DFT results

Calculations on electrons in RhAsO4 [I41md] with r2SCAN with spin–orbit coupling (remark: The undoped crystal's own electrons and holes change the coefficient by 10 μV/K or more up to 10¹⁸ per cm³ at 300 K, up to 10¹⁹ at 600 K and up to 10²⁰ at 900 K, and the second set's often at heavier doping and lower temperature too. Those values hang on the gap, and on giving electrons and holes the same relaxation time. r2SCAN usually makes a gap too narrow. HSE06 gives these bands a gap of 1.50 eV) yield a (S²σ/τ)_max at T = 300 K of 4.1 ×10¹⁰ W/(m K² s), a (S²σ/τ)_max at T = 600 K of 11 ×10¹⁰ W/(m K² s) and a (S²σ/τ)_max at T = 900 K of 18 ×10¹⁰ W/(m K² s). Calculations on electron transport in AgInZrS4 [No. 74] with r2SCAN with spin–orbit coupling (remark: The undoped crystal's own electrons and holes change the coefficient by 10 μV/K or more up to 10¹⁸ per cm³ at 900 K, and the second set's often at heavier doping and lower temperature too. Those values hang on the gap, and on giving electrons and holes the same relaxation time. r2SCAN usually makes a gap too narrow. HSE06 gives these bands a gap of 1.45 eV) yield a (S²σ/τ)_max at T = 300 K subject to abs(S) ≥ 100 μV/K of 2.5 ×10¹⁰ W/(m K² s) and a (S²σ/τ)_max at T = 600 K subject to abs(S) ≥ 100 μV/K of 8.5 ×10¹⁰ W/(m K² s). With r2SCAN with spin–orbit coupling, we obtain for electron transport in Al5Sb3Te3 [No. 25] a (S²σ/τ)_max at T = 300 K subject to abs(S) ≥ 100 μV/K of 15 ×10¹⁰ W/(m K² s). With r2SCAN with spin–orbit coupling, we obtain for valence-band holes in copper vanadium selenide (Cu3VSe4) [No. 215] (remark: The undoped crystal's own electrons and holes change the coefficient by 10 μV/K or more up to 10¹⁸ per cm³ at 900 K, and the second set's often at heavier doping and lower temperature too. Those values hang on the gap, and on giving electrons and holes the same relaxation time. r2SCAN usually makes a gap too narrow. HSE06 gives these bands a gap of 1.69 eV) a (S²σ/τ)_max at T = 300 K subject to abs(S) ≥ 100 μV/K of 14 ×10¹⁰ W/(m K² s). With HSE06 with spin–orbit coupling, we obtain for valence-band holes in ordered Hf0.5Zr0.5S3 [No. 6] a (S²σ/τ)_max at T = 300 K of 16 ×10¹⁰ W/(m K² s), a (S²σ/τ)_max at T = 600 K of 34 ×10¹⁰ W/(m K² s) and a (S²σ/τ)_max at T = 900 K of 53 ×10¹⁰ W/(m K² s). With r2SCAN with spin–orbit coupling, we obtain for electron transport in silver fluorosilicate (Ag2SiF6) [No. 12] a (S²σ/τ)_max at T = 300 K of 3.1 ×10¹⁰ W/(m K² s), a (S²σ/τ)_max at T = 600 K of 8.7 ×10¹⁰ W/(m K² s) and a (S²σ/τ)_max at T = 900 K of 16 ×10¹⁰ W/(m K² s). With r2SCAN with spin–orbit coupling, we obtain for electron transport in ordered Hf0.875Ti0.125O2 [No. 2] (remark: The electrons are so heavy that they may hop rather than move in bands, which the calculation assumes) a (S²σ/τ)_max at T = 300 K of 0.81 ×10¹⁰ W/(m K² s), a (S²σ/τ)_max at T = 600 K of 0.60 ×10¹⁰ W/(m K² s) and a (S²σ/τ)_max at T = 900 K of 0.54 ×10¹⁰ W/(m K² s). With r2SCAN with spin–orbit coupling, we obtain for valence-band holes in AuSnAs [No. 5] (remark: The undoped crystal's own electrons and holes change the coefficient by 10 μV/K or more up to 10¹⁹ per cm³ at 300 K, up to 10²⁰ at 600 K and up to 10²⁰ at 900 K, and the second set's often at heavier doping and lower temperature too. Those values, of which some even have their sign reversed, hang on the gap, and on giving electrons and holes the same relaxation time. r2SCAN usually makes a gap too narrow. HSE06 gives these bands a gap of 0.14 eV) a (S²σ/τ)_max at T = 300 K subject to abs(S) ≥ 100 μV/K of 9.7 ×10¹⁰ W/(m K² s) and a (S²σ/τ)_max at T = 600 K subject to abs(S) ≥ 100 μV/K of 35 ×10¹⁰ W/(m K² s). Calculations on electrons in Ca6Si2O [Fm-3m] with HSE06 with spin–orbit coupling yield a (S²σ/τ)_max at T = 300 K of 4.9 ×10¹⁰ W/(m K² s), a (S²σ/τ)_max at T = 600 K of 15 ×10¹⁰ W/(m K² s) and a (S²σ/τ)_max at T = 900 K of 34 ×10¹⁰ W/(m K² s). Calculations on valence-band holes in Sr2MgBi2 [No. 36] with r2SCAN with spin–orbit coupling (remark: The undoped crystal's own electrons and holes change the coefficient by 10 μV/K or more up to 10¹⁸ per cm³ at 600 K and up to 10¹⁹ at 900 K, and the second set's often at heavier doping and lower temperature too. Those values hang on the gap, and on giving electrons and holes the same relaxation time. r2SCAN usually makes a gap too narrow. HSE06 gives these bands a gap of 0.47 eV) yield a (S²σ/τ)_max at T = 300 K of 3.9 ×10¹⁰ W/(m K² s), a (S²σ/τ)_max at T = 600 K of 11 ×10¹⁰ W/(m K² s) and a (S²σ/τ)_max at T = 900 K of 19 ×10¹⁰ W/(m K² s). With r2SCAN with spin–orbit coupling, we obtain for electrons in BiPdSbO6 [P-31c] (remark: The undoped crystal's own electrons and holes change the coefficient by 10 μV/K or more up to 10¹⁸ per cm³ at 900 K, and the second set's often at heavier doping and lower temperature too. Those values hang on the gap, and on giving electrons and holes the same relaxation time. r2SCAN usually makes a gap too narrow. HSE06 gives these bands a gap of 2.10 eV) a (S²σ/τ)_max at T = 300 K of 26 ×10¹⁰ W/(m K² s), a (S²σ/τ)_max at T = 600 K of 37 ×10¹⁰ W/(m K² s) and a (S²σ/τ)_max at T = 900 K of 41 ×10¹⁰ W/(m K² s). With HSE06 with spin–orbit coupling, we obtain for holes in Hf2ZrNiPd3As4 [Pm] a (S²σ/τ)_max at T = 300 K of 3.9 ×10¹⁰ W/(m K² s), a (S²σ/τ)_max at T = 600 K of 6.1 ×10¹⁰ W/(m K² s) and a (S²σ/τ)_max at T = 900 K of 5.9 ×10¹⁰ W/(m K² s). With HSE06 with spin–orbit coupling, we obtain for electrons in La6Al2GeS14 [P3] a (S²σ/τ)_max at T = 300 K of 10 ×10¹⁰ W/(m K² s), a (S²σ/τ)_max at T = 600 K of 18 ×10¹⁰ W/(m K² s) and a (S²σ/τ)_max at T = 900 K of 21 ×10¹⁰ W/(m K² s). With r2SCAN with spin–orbit coupling, we obtain for electrons in TaCoGe [Pnma] (remark: The undoped crystal's own electrons and holes change the coefficient by 10 μV/K or more up to 10²¹ per cm³ at 300 K, up to 10²¹ at 600 K and up to 10²¹ at 900 K, and the second set's often at heavier doping and lower temperature too. Those values, of which some even have their sign reversed, hang on the overlap, and on giving electrons and holes the same relaxation time. HSE06 gives these bands no gap) a (S²σ/τ)_max at T = 300 K of 3.2 ×10¹⁰ W/(m K² s), a (S²σ/τ)_max at T = 600 K of 5.1 ×10¹⁰ W/(m K² s) and a (S²σ/τ)_max at T = 900 K of 4.6 ×10¹⁰ W/(m K² s). Calculations on valence-band holes in cobalt phosphoselenide (CoPSe) [No. 61] with r2SCAN with spin–orbit coupling (remark: The undoped crystal's own electrons and holes change the coefficient by 10 μV/K or more up to 10¹⁹ per cm³ at 900 K, and the second set's often at heavier doping and lower temperature too. Those values hang on the gap, and on giving electrons and holes the same relaxation time. r2SCAN usually makes a gap too narrow) yield a (S²σ/τ)_max at T = 300 K of 11 ×10¹⁰ W/(m K² s), a (S²σ/τ)_max at T = 600 K of 26 ×10¹⁰ W/(m K² s) and a (S²σ/τ)_max at T = 900 K of 37 ×10¹⁰ W/(m K² s). With HSE06 with spin–orbit coupling, we obtain for electron transport in andalusite-type Al2GeO5 a (S²σ/τ)_max at T = 900 K of 13 ×10¹⁰ W/(m K² s). With HSE06 with spin–orbit coupling, we obtain for electron transport in SrLa2O4 [No. 227] a (S²σ/τ)_max at T = 300 K of 6.9 ×10¹⁰ W/(m K² s), a (S²σ/τ)_max at T = 600 K of 23 ×10¹⁰ W/(m K² s) and a (S²σ/τ)_max at T = 900 K of 44 ×10¹⁰ W/(m K² s). With r2SCAN with spin–orbit coupling, we obtain for valence-band holes in AgGaTeS [No. 9] (remark: The undoped crystal's own electrons and holes change the coefficient by 10 μV/K or more up to 10¹⁸ per cm³ at 900 K, and the second set's often at heavier doping and lower temperature too. Those values hang on the gap, and on giving electrons and holes the same relaxation time. r2SCAN usually makes a gap too narrow. HSE06 gives these bands a gap of 1.58 eV) a (S²σ/τ)_max at T = 300 K subject to abs(S) ≥ 100 μV/K of 3.8 ×10¹⁰ W/(m K² s). With r2SCAN with spin–orbit coupling, we obtain for valence-band holes in ordered CdSe0.25S0.75 [No. 160] a (S²σ/τ)_max at T = 300 K subject to abs(S) ≥ 100 μV/K of 3.0 ×10¹⁰ W/(m K² s) and a (S²σ/τ)_max at T = 600 K subject to abs(S) ≥ 100 μV/K of 9.6 ×10¹⁰ W/(m K² s). With r2SCAN with spin–orbit coupling, we obtain for electron transport in rhombohedral double perovskite Ba2BiTaO6 a (S²σ/τ)_max at T = 300 K of 11 ×10¹⁰ W/(m K² s), a (S²σ/τ)_max at T = 600 K of 33 ×10¹⁰ W/(m K² s) and a (S²σ/τ)_max at T = 900 K of 53 ×10¹⁰ W/(m K² s). Calculations on electron transport in ordered In0.5Al0.5S [No. 15] with r2SCAN with spin–orbit coupling (remark: The undoped crystal's own electrons and holes change the coefficient by 10 μV/K or more up to 10¹⁸ per cm³ at 900 K, and the second set's often at heavier doping and lower temperature too. Those values hang on the gap, and on giving electrons and holes the same relaxation time. r2SCAN usually makes a gap too narrow. HSE06 gives these bands a gap of 0.92 eV) yield a (S²σ/τ)_max at T = 300 K of 3.2 ×10¹⁰ W/(m K² s), a (S²σ/τ)_max at T = 600 K of 10 ×10¹⁰ W/(m K² s) and a (S²σ/τ)_max at T = 900 K of 20 ×10¹⁰ W/(m K² s). With HSE06 with spin–orbit coupling, we obtain for holes in MgCd2Se3 [Imm2] a (S²σ/τ)_max at T = 300 K of 7.9 ×10¹⁰ W/(m K² s), a (S²σ/τ)_max at T = 600 K of 26 ×10¹⁰ W/(m K² s) and a (S²σ/τ)_max at T = 900 K of 48 ×10¹⁰ W/(m K² s). With HSE06 with spin–orbit coupling, we obtain for valence-band holes in ordered CdSe0.5S0.5 [No. 115] a (S²σ/τ)_max at T = 300 K of 8.8 ×10¹⁰ W/(m K² s), a (S²σ/τ)_max at T = 600 K of 33 ×10¹⁰ W/(m K² s) and a (S²σ/τ)_max at T = 900 K of 63 ×10¹⁰ W/(m K² s). With r2SCAN with spin–orbit coupling, we obtain for holes in cubic antiperovskite Ca3GeO [Pm-3m] (remark: The undoped crystal's own electrons and holes change the coefficient by 10 μV/K or more up to 10¹⁹ per cm³ at 600 K and up to 10¹⁹ at 900 K, and the second set's often at heavier doping and lower temperature too. Those values hang on the gap, and on giving electrons and holes the same relaxation time. r2SCAN usually makes a gap too narrow. HSE06 gives these bands a gap of 0.44 eV) a (S²σ/τ)_max at T = 300 K subject to abs(S) ≥ 100 μV/K of 3.9 ×10¹⁰ W/(m K² s).